Within r2SCAN + SOC, Cs2TcBrCl5 [I4mm, No. 107] is found to have a magneto-crystalline anisotropy energy density K_MCA of -0.26 MJ/m³ and a magnetic anisotropy energy (MAE) of -0.44 meV per magnetic atom. Within r2SCAN + SOC, K2BaMnV2O8 [P-3m1] is found to have a magneto-crystalline anisotropy energy density K_MCA of -0.022 MJ/m³, a magnetic anisotropy energy (MAE) of -0.029 meV per magnetic atom and a spin-only saturation magnetization μ₀M_s of 0.28 T. Within r2SCAN + SOC, ScCoPdSn [F-43m, No. 216] is found to have a magneto-crystalline anisotropy energy density K_MCA of 0.043 MJ/m³ and a magnetic anisotropy energy (MAE) of 0.018 meV per magnetic atom. MoFe3Pt4 [Pmma, No. 51] was studied in r2SCAN + SOC, where its magneto-crystalline anisotropy energy density K_MCA equals 1.02 MJ/m³, its magnetic anisotropy energy (MAE) equals 0.24 meV per magnetic atom, its magnetocrystalline anisotropy field μ₀H_A equals 2.6 T, its dimensionless magnetic hardness (κ) equals 1.17, its theoretical (BH)_max equals 186 kJ/m³ and its spin-only saturation magnetization μ₀M_s equals 0.97 T. MnAu5Zn4 [P4/mmm] was studied in r2SCAN + SOC, where its magneto-crystalline anisotropy energy density K_MCA equals -0.74 MJ/m³, its magnetic anisotropy energy (MAE) equals -0.73 meV per magnetic atom and its spin-only saturation magnetization μ₀M_s equals 0.32 T. Within r2SCAN + SOC, V4MnFe3 [P4/mmm, No. 123] is found to have a magneto-crystalline anisotropy energy density K_MCA of -0.12 MJ/m³, a magnetic anisotropy energy (MAE) of -0.0094 meV per magnetic atom and a spin-only saturation magnetization μ₀M_s of 0.29 T. Within r2SCAN + SOC, Rb2MnSe2 [Ibam, No. 72] is found to have a magneto-crystalline anisotropy energy density K_MCA of 0.010 MJ/m³ and a magnetic anisotropy energy (MAE) of 0.010 meV per magnetic atom. Within r2SCAN + SOC, Y3CrAl3Si2 [P-62m, No. 189] is found to have a magneto-crystalline anisotropy energy density K_MCA of 0.051 MJ/m³ and a magnetic anisotropy energy (MAE) of 0.057 meV per magnetic atom. LuMn2 [Cmcm, No. 63] was studied in r2SCAN + SOC, where its magneto-crystalline anisotropy energy density K_MCA equals 1.59 MJ/m³ and its magnetic anisotropy energy (MAE) equals 0.27 meV per magnetic atom. Within r2SCAN + SOC, Sc4FeRu3 [I4/mmm, No. 139] is found to have a magneto-crystalline anisotropy energy density K_MCA of 0.17 MJ/m³ and a magnetic anisotropy energy (MAE) of 0.14 meV per magnetic atom. Within r2SCAN + SOC, Sc3Co8Zn [R3m, No. 160] is found to have a magneto-crystalline anisotropy energy density K_MCA of 0.41 MJ/m³, a magnetic anisotropy energy (MAE) of 0.051 meV per magnetic atom, a magnetocrystalline anisotropy field μ₀H_A of 1.4 T, a dimensionless magnetic hardness (κ) of 0.95, a theoretical (BH)_max of 114 kJ/m³ and a spin-only saturation magnetization μ₀M_s of 0.76 T. Ni3Pt [C2/m, No. 12] was studied in r2SCAN + SOC, where its magneto-crystalline anisotropy energy density K_MCA equals 2.07 MJ/m³, its magnetic anisotropy energy (MAE) equals 0.21 meV per magnetic atom, its dimensionless magnetic hardness (κ) equals 2.53, its theoretical (BH)_max equals 81 kJ/m³ and its spin-only saturation magnetization μ₀M_s equals 0.64 T. In experiments on Ni0.75Pt0.25 (alloy), the saturation moment per atom is 0.44 μB.